Calculated properties

| Crystal | Symmetry | Case | Functional | Remark | Result |
|---|---|---|---|---|---|
| CoRuAu₂ | I4̄m2, No. 119 | - | PBEsol | - | lowest optical phonon at the zone centre (negative if imaginary) 108.5 cm⁻¹ |
| Pmc21 ScAlN2(110) [wurtzite (10-10)] on F-43m AlSb(110) | - | - | r2SCAN+rVV10 with HSE06 band edges | - | valence offset (film less substrate) -2.25 eV; conduction offset (film less substrate) 0.406 eV |
| HoNi₂P₂ | I4/mmm, No. 139 | - | r²SCAN | - | shear modulus 92.8 GPa; Young's modulus 234 GPa; Poisson ratio 0.26; density 8.32 g/cm³; hydrostatic bulk modulus 162 GPa; universal anisotropy index 0.30 |
| CaAsP | Pm, No. 6 | at 300 K | r²SCAN | - | lattice thermal conductivity (a) 2.8 W/(m K); lattice thermal conductivity (b) 7.4 W/(m K); lattice thermal conductivity (c) 2.5 W/(m K) |
| PtTe(0001)/CaSb₂O₆(101̄1) interface | - | - | r2SCAN+rVV10 with HSE06 band edges | this method failed a lab check: a barrier's change between two metals on one substrate | electron barrier 1.49 eV; hole barrier 3.31 eV |
| CoSi₂(110) contact to Si(110) with tin substituted for silicon at the interface | - | 1.59×10¹⁴ per cm² | HSE06 | an idealized interface; the same calculation in r2SCAN failed its lab check | shift of the electron barrier (doped less clean) -0.04 eV |
| PtInTe₄ | C2/m, No. 12 | - | r2SCAN+rVV10 | - | width of hyperbolic range 0.00 eV; mean interband ε2 from 800 to 2500 nm 30 |
| BaHfP₂ | R3̄m, No. 166 | - | r2SCAN+SOC | - | volume 24.5 Å³/atom |
| Sc3Ag2Sn | Cmmm | - | r²SCAN | - | mean Bader basin volume (Sc) 12.5 Å³; mean Bader basin volume (Ag) 27.7 Å³; mean Bader basin volume (Sn) 32.4 Å³ |
| Ba₅Rh₂O₉ | P321, No. 150 | - | HSE06 | - | sizes of the largest moments within atomic spheres (Rh) 0.66 μB; sizes of the largest moments within atomic spheres (O) 0.11 μB |
| Hf₂CN | R3̄m, No. 166 | - | r²SCAN | - | rms displacement at 298 K (Hf, c) 0.049 Å; rms displacement at 298 K (Hf, perpendicular to c) 0.050 Å; rms displacement at 298 K (C, c) 0.058 Å; rms displacement at 298 K (C, perpendicular to c) 0.057 Å; rms displacement at 298 K (N, c) 0.059 Å; rms displacement at 298 K (N, perpendicular to c) 0.061 Å |
| Ti₅NbNi₆Ag₃ | Cm, No. 8 | close pair | r²SCAN | - | density of states within about 0.4 eV of the Fermi level 0.782 states/eV per atom |
| Ta2ReS3Se3 | Cm | - | SOGGA | - | density of states within about 0.2 eV of the Fermi level 0.366 states/eV per atom |
| TlInS₂-III | - | - | HSE06 + SOC | - | undoped conductivity over relaxation time (a, 600 K) 0.0016 ×10¹⁸ per Ω m s; undoped conductivity over relaxation time (a, 900 K) 0.042 ×10¹⁸ per Ω m s; undoped conductivity over relaxation time (c, 600 K) 0.0036 ×10¹⁸ per Ω m s; undoped conductivity over relaxation time (c, 900 K) 0.080 ×10¹⁸ per Ω m s |
| NaMnIBr₂ | P2₁/m, No. 11 | - | r2SCAN+U+rVV10 | - | energy above hull 46 meV/atom; density 3.99 g/cm³; formation energy with spin-orbit coupling -1.298 eV/atom |
| ScW₂ | P6₃/mmc, No. 194 | - | r²SCAN | - | states at Fermi level with spin-orbit coupling 1.09 per eV per atom; cohesive energy with spin-orbit coupling 6.29 eV/atom |
| As₄S₃ | P2₁3, No. 198 | temperature: 600, bands: hse06, doping: 21 | Boltzmann transport at a constant relaxation time (r2SCAN's bands fitted to HSE06's, with spin-orbit coupling) | - | Seebeck coefficient with 10²¹ electrons per cm³ at 600 K from the bands alone -119 μV/K; conductivity mass with 10²¹ electrons per cm³ at 600 K 3.62 mₑ; complexity factor with 10²¹ electrons per cm³ at 600 K 0.5; peak power factor with electrons at 600 K for 10 fs 14.1 μW/(cm K²); peak power factor with electrons at 600 K for 10 fs along the best axis 14.1 μW/(cm K²); ratio of the best axis's peak power factor with electrons at 600 K to the worst axis's at that doping 1.0 |
| X2-Er2SiO5 | C2/c | - | r²SCAN | - | electron mass (at 13° from c) 0.50 m_e; electron mass (across that direction) 0.53 m_e |
| ScFeCo₂Sb₂ | Pmn2₁, No. 31 | - | r²SCAN | - | magnetisation 0.34 T; spin polarisation at Fermi level 96 % |
| ordered Hf₀.₅Ti₀.₅CuSi₂ | P4mm, No. 99 | - | r²SCAN | - | electrons per atom (filled shells, Si 3p) 2.9; band centre from the Fermi level (filled shells, Si 3p) -3.57 eV |
| ScCrRu2C | P4/mmm | - | r²SCAN | - | electrons per atom (filled shells, C 2p) 3.3; band centre from the Fermi level (filled shells, C 2p) -5.10 eV |
| Ni6Zn2Ge | P-62m | - | r²SCAN | - | interband ε2 (0.5 eV) 92; interband ε2 (0.75 eV) 66; interband ε2 (1 eV) 41; interband ε2 (1.25 eV) 24; interband ε2 (1.5 eV) 18; interband ε2 (2 eV) 14 |
| monoclinic perovskite LaVO₃ | - | Oᵢ migration, ion charge: -2, path: the easiest | r2SCAN+U on a learned potential's paths | - | migration barrier 0.60 eV |
| Ta2VTe2Se4 | P3m1 | - | r2SCAN+rVV10 | - | nearest neighbours (Ta–Se) 2.61 Å; nearest neighbours (V–Te) 2.68 Å |